First-principles data

## KrH2 [P42/mnm]
BEEF-vdW results
cell volume per atom: 29.0 A^3/atom

## C16H8N4Se [P21]
r2SCAN+D4 results
E_f: 0.14 eV/atom